DFT results

With DFT (r2SCAN), we obtain for Ge1 Sn3 [P-4m2] a magnetic moment of 0.00 μB per formula unit. Calculations on defect chalcopyrite HgAl2Se4 [I-4] with r²SCAN+rVV10 yield a net moment per formula unit of 0.00 μB. Calculations on I3 La3 Pt1 [I4_132] with r²SCAN+rVV10 yield a total spin moment per formula unit of 0.00 μB. Calculations on Fe3 Mn3 Ni2 Zr4 [P-6m2] with DFT (r2SCAN) yield a net moment per formula unit of 13.58 μB. Calculations on Al2 Co1 Y1 [Cmcm] with DFT (PBEsol) yield a total magnetic moment per formula unit of 0.00 μB. Calculations on Br6 Li2 Ru1 [P-31m] with r²SCAN+D3(BJ) (remark: other calculations of this phase find no net moment) yield a M_tot of 2.00 μB per formula unit. Calculations on Be1 Cu18 O1 [R3m] with DFT (r2SCAN) yield a net moment per formula unit of 0.00 μB. With DFT (PBEsol), we obtain for HfTa6Al [Pm-3] a net moment per formula unit of 0.00 μB. Calculations on double perovskite Ca2InTaO6 with r²SCANh yield a magnetic moment of 0.00 μB/formula unit. Calculations on TbCo2Si2 [I4/mmm] with DFT (r2SCAN) (remark: 4f moments left out) yield a total magnetic moment per formula unit of 0.00 μB. With r²SCAN+rVV10, we obtain for Br2 Sn2 Te1 [P-3m1] a magnetic moment per formula unit of 0.00 μB. With r²SCAN+rVV10, we obtain for caesium nitrate (CsNO3) [R3m] a magnetic moment of 0.00 μB/formula unit.